{"formula": "hexagonal NiIBr", "sg": "#186", "xc": "r²SCAN+U+rVV10", "calculated band-gap energy [eV]": 1.61}
{"formula": "trigonal Tl3AgPu2O9", "sg": "#164", "xc": "r²SCAN+U", "V/N [Å³ per atom]": 15.9}
{"formula": "zinc-blende InP", "sg": "#216", "case": "lithium diffusing interstitially, +1 charge state", "xc": "r²SCAN", "E_mig for 3D diffusion [eV]": 0.62}
{"formula": "Cs2NaZrI6", "sg": "C2/m", "xc": "r²SCAN+rVV10", "formation energy per atom [eV/atom]": -1.43}
{"formula": "Sn(100) on MgAl2O4(001) (spinel structure)", "xc": "r²SCAN+rVV10 with HSE06 band edges", "Schottky barrier Φ_n [eV]": 3.40}
{"formula": "Al2P2Se6", "sg": "R3", "xc": "r²SCAN+rVV10 shifted to the HSE06 gap", "calculated absorption edge offset above E_g [eV]": 0.58, "direct absorption onset at α = 10 μm⁻¹ [eV]": 2.25, "α_direct at λ = 589 nm [per μm]": 5.7, "maximum theoretical PV efficiency for a 0.5-micrometer-thick absorber (direct absorption only) [%]": 16.6}
{"formula": "cubic Tl2PtF6", "sg": "#225", "xc": "r²SCAN", "V/N [Å³ per atom]": 17.3}
{"formula": "monoclinic Sr4Cu2O7", "sg": "#14", "case": "p-type carriers", "xc": "r²SCAN+SOC", "remark": "The undoped crystal's own electrons and holes change the coefficient by 10 μV/K or more up to 10¹⁹ per cm³ at 900 K, and the second set's often at heavier doping and lower temperature too. Those values hang on the gap, and on giving electrons and holes the same relaxation time. r2SCAN usually makes a gap too narrow", "S at carrier concentration 1e+19 cm⁻³ and T = 900 K [μV K⁻¹]": 545, "S at carrier concentration 1e+20 cm⁻³ and T = 900 K [μV K⁻¹]": 405, "S at carrier concentration 1e+21 cm⁻³ and T = 900 K [μV K⁻¹]": 215}
{"formula": "monoclinic Ba2Al2Bi3", "sg": "#12", "xc": "r²SCAN+rVV10", "46 component of the elastic stiffness tensor in Voigt notation [GPa]": -3.8}
{"formula": "Pd5GaP", "sg": "P4/mmm", "xc": "r²SCAN+rVV10", "V/N [Å³ per atom]": 14.6}
{"formula": "triclinic Ag2C2O5", "sg": "#1", "xc": "r²SCAN", "remark": "without LO-TO splitting", "highest-frequency Γ mode without LO–TO splitting [cm⁻¹]": 1685}
{"formula": "hexagonal ScNi6Ge6", "sg": "#191", "xc": "r²SCAN", "ε_1 at 633 nm": 6.0, "ε_2 at 633 nm": 20}